Simulation summary

Crystal & Space group & Case & Theory & Remark & Result & observed \\
\hline
Ba$_{2}$PtI & #11 & - & WC & doubtful: it includes the strain energy of another functional's geometry & formation energy from the elements -1.16 eV/atom & - \\
Y2Pt3Si & P63/mmc & - & r2SCAN & - & magnetization M 0.00 Bohr magnetons per atom & - \\
Ba$_{3}$SiS$_{5}$ & #62 & - & r²SCAN+rVV10 & - & G 24.8 GPa; Young's modulus E 63.1 GPa; Poisson's ratio 0.27; mass per unit volume 4.12 g/cm^3; hydrostatic bulk modulus 45.1 GPa; universal anisotropy factor A$_{U}$ 0.12 & density 4.04 g/cm³ (X-ray diffraction) \\
Nb$_{5}$Zn & #189 & in the Zr$_{5}$Zn lattice & PBEsol & - & product of resistivity and electron mean free path along the c direction 12.52 10⁻¹⁶ Ω m² & - \\
dolomite-type SrMg(CO$_{3}$)$_{2}$ & - & (10$\bar{1}$4) surface plane & r2SCAN & - & VBM depth below vacuum 6.32 eV & - \\
Na3RhF6 & P21/c & - & r2SCAN & - & electron effective mass along b 9.1 m₀; electron effective mass along a direction 15° from [001] 13 m₀; electron mass in a direction 15° away from the perpendicular to the b–c plane 17 m₀ & - \\
LiPuOTe & #129 & - & r2SCAN & - & cohesive energy 4.72 eV/atom; mass per unit volume 8.02 g/cm^3; heat of formation with spin-orbit effects included -2.224 eV/atom & - \\
Pt$_{6}$CuGa$_{2}$ & #136 & - & r2SCAN & - & mean Bader atomic volume of platinum 16.9 Å3; mean Bader atomic volume of copper 9.7 Å3; mean Bader atomic volume of gallium 10.1 Å3 & - \\
Y$_{2}$VO$_{5}$ & #15 & Y 3d5/2 core level & HSE06 & - & binding energy relative to the valence band maximum 155.33 eV & - \\
Ag$_{2}$BeSnTe$_{4}$ & #121 & - & r²SCAN+rVV10 & - & plasma frequency 0.60 eV; √⟨v_F²⟩ 2.77 ×10⁵ m/s; product of electrical resistivity ρ and carrier mean free path λ 406 ×10⁻¹⁶ Ω m²; lowest plasma frequency ω$_{p}$ 0.47 eV; plasma frequency along the direction where it is highest 0.65 eV; ρλ product along the best axis 365 ×10⁻¹⁶ Ω m² & - \\
CsRhTeO$_{6}$ & #149 & - & r²SCAN + SOC & - & anisotropy constant K -4.24 MJ/m³; magnetic anisotropy ΔE -4.2 meV per magnetic atom & - \\
NaBa$_{2}$Cu$_{3}$S$_{5}$ & #12 & - & B3LYP & - & formation energy from the elements -1.21 eV/atom & - \\
CsW2O6 & R3m & - & r2SCAN & - & magnetization M 0.06 Bohr magnetons per atom & - \\
LaPoF & #194 & - & r2SCAN & - & lanthanum 5d occupation number per atom 1.3; occupied La 5d band center relative to the valence band maximum -2.96 eV; lanthanum 4f occupation number per atom 0.2; occupied La 4f band center relative to the valence band maximum -2.42 eV; polonium 6p occupation number per atom 4.5; occupied Po 6p band center relative to the valence band maximum -1.78 eV & - \\
Pd$_{8}$GaAl$_{2}$ & #71 & - & r2SCAN & - & imaginary part of the dielectric constant due to interband transitions at 0.5 eV 96; imaginary part of the dielectric constant due to interband transitions at 0.75 eV 49; imaginary part of the dielectric constant due to interband transitions at 1 eV 35; imaginary part of the dielectric constant due to interband transitions at 1.25 eV 27; imaginary part of the dielectric constant due to interband transitions at 1.5 eV 26; imaginary part of the dielectric constant due to interband transitions at 2 eV 20 & - \\
Al$_{2}$TeS$_{2}$ & #109 & - & r2SCAN & - & magnetization M 0.00 Bohr magnetons per atom & - \\
Si$_{2}$SeS$_{3}$ & #8 & P on the Si site & r²SCAN+rVV10 with HSE06 band edges & - & (0/+1) donor level above the valence band 1.72 eV; (0/+1) donor level below the conduction band 1.77 eV; (-1/0) acceptor level above the valence band 2.19 eV; (-1/0) acceptor level below the conduction band 1.30 eV & - \\
scandium oxyiodide & #12 & - & HSE06 & - & theoretical energy band gap 3.08 eV & - \\
Ba$_{2}$AuZn$_{4}$Ge$_{3}$ & #115 & - & r2SCAN & - & Fermi-level DOS including spin-orbit effects 0.35 per eV per atom & - \\
Zr$_{4}$Ru$_{5}$Sn & #123 & recoil-free γ-ray resonance absorption by tin-119 & r2SCAN & - & chemical isomer shift of tin relative to SnO$_{2}$ or CaSnO$_{3}$ 1.29 mm/s; quadrupole splitting (QS) at the Sn site 0.76 mm/s; electric field gradient V$_{zz}$ at Sn -9.12 ×10²¹ V/m²; asymmetry parameter of the electric field gradient at Sn 0.00 & - \\
EuSnBr$_{4}$ & #166 & - & r²SCAN+rVV10 & - & cell volume per atom 34.6 A^3/atom & - \\
wurtzite-stannite Cu$_{2}$CdSiSe$_{4}$ & - & - & PBEsol & - & magnetization M 0.00 Bohr magnetons per atom & - \\
LaRh$_{2}$In$_{2}$ & #129 & - & r2SCAN & - & reflection dip wavelength λ$_{dip}$ 720 nm; reflectivity at the bottom of the spectral dip 53 % & - \\
SrSc$_{2}$Se$_{4}$ & #10 & - & r²SCAN+rVV10 & - & r2SCAN-BTE κ$_{l}$ ∥ a at 300 K 4.43 W m⁻¹ K⁻¹; κ$_{ph}$(300 K) parallel to b from the Peierls–Boltzmann equation at the r²SCAN level 5.64 W m⁻¹ K⁻¹; lattice thermal conductivity κ$_{L}$ in the c direction at 300 K from the phonon BTE with the r2SCAN functional 3.12 W m⁻¹ K⁻¹; mean free path above which phonons carry half of the heat at 300 K (Boltzmann transport, r²SCAN) 20.9 nm; r2SCAN-BTE orientationally averaged lattice thermal conductivity at 300 K in the isotopically pure limit 4.37 W m⁻¹ K⁻¹; fractional four-phonon contribution to the inverse lifetime of heat-carrying phonons at 300 K from Boltzmann transport theory at the r2SCAN level 4.9 % & - \\